According to PBEsol+DMFT, C15 TaV2 [Fd-3m] has a coefficient of the T-linear term in the electronic heat capacity of 17.571 mJ/(mol K²).
At the PBEsol+DMFT level, CaRh2In [R-3m, No. 166] shows a coefficient of the T-linear term in the electronic heat capacity of 9.072 mJ/(mol K²).
According to r²SCAN, V2FeSi2 [C2/m] has an energy above the convex hull of 162 meV per atom, an atomisation energy per atom of 5.01 eV per atom, a density of states at the Fermi energy of 0.40 per eV per atom, a bare Sommerfeld coefficient of 4.75 mJ/(mol K²) and a mass density of 5.54 g/cm^3.
According to r2SCAN+rVV10, amorphous Zr54Hf38Ba8 oxynitride with 50% N (remark: a learned potential made the glass) has a phonon entropy S_ph (T = 300 K) of 2.49 k_B per atom and a ZPE of 66.0 meV per atom.
According to r²SCAN, La3Al2Si2 [C2/m, No. 12] has an energy above the convex hull of 62 meV per atom, an atomisation energy per atom of 4.70 eV per atom, a density of states at the Fermi energy of 0.51 per eV per atom, a bare Sommerfeld coefficient of 8.40 mJ/(mol K²) and a mass density of 4.96 g/cm^3.
At the r2SCAN+rVV10 level, melt-quenched amorphous Sn0.37In0.31Si0.23Hf0.09O1.845 (remark: a learned potential made the glass) shows a phonon entropy S_ph (T = 300 K) of 2.31 k_B per atom and a ZPE of 74.7 meV per atom.
According to r2SCAN+rVV10, CuVO4 [Imma, No. 74] has an entropy of lattice vibrations at 50 K of 5.4 J/(mol K), an entropy of lattice vibrations at 100 K of 23.4 J/(mol K), an entropy of lattice vibrations at 200 K of 66.0 J/(mol K), an entropy of lattice vibrations at 298 K of 104.4 J/(mol K), an entropy of lattice vibrations at 600 K of 190.2 J/(mol K) and an entropy of lattice vibrations at 1000 K of 262.2 J/(mol K).
According to PBEsol+DMFT, hexagonal close-packed Ru has a coefficient of the T-linear term in the electronic heat capacity of 2.163 mJ/(mol K²). Experiment gives it a Sommerfeld coefficient of 2.95 mJ/(mol K²).
According to PET-OMAD-S (machine-learned potential), BeSe [P42/mnm, No. 136] has a lowest optical-branch frequency at the BZ center (negative for an imaginary mode) of 44.99 1/cm, a linear CTE α_avg (300 K) of 4.871 ppm/°C, an average Grüneisen parameter at 300 K of 0.570, a heat capacity at constant pressure (300 K) of 39.86 J/(mol K) and a standard entropy at 298.15 K of 45.00 J/(mol K).
According to r²SCAN, Ba3Pt2ScO9 [P-3m1, No. 164] has an energy above the convex hull of 57 meV per atom, an atomisation energy per atom of 5.34 eV per atom, a density of states at the Fermi energy of 0.56 per eV per atom, a bare Sommerfeld coefficient of 20.0 mJ/(mol K²), a mass density of 8.14 g/cm^3 and a formation energy E_f calculated with spin–orbit coupling (SOC) of -2.226 eV per atom.
At the r²SCAN level, Mn2TaSi [Fm-3m, No. 225] shows an energy above the convex hull of 171 meV per atom, an atomisation energy per atom of 5.04 eV per atom, a density of states at the Fermi energy of 0.67 per eV per atom, a bare Sommerfeld coefficient of 6.28 mJ/(mol K²), a mass density of 10.69 g/cm^3 and a formation energy E_f calculated with spin–orbit coupling (SOC) of -0.268 eV per atom.
According to r2SCAN+U, BaCo4InO7 [P1, No. 1] has a heat capacity C_v at 50 K of 62 J/(mol K), a heat capacity C_v at 100 K of 133 J/(mol K), a heat capacity C_v at 200 K of 218 J/(mol K), a heat capacity C_v at 298 K of 263 J/(mol K), a heat capacity C_v at 600 K of 306 J/(mol K) and a heat capacity C_v at 1000 K of 317 J/(mol K).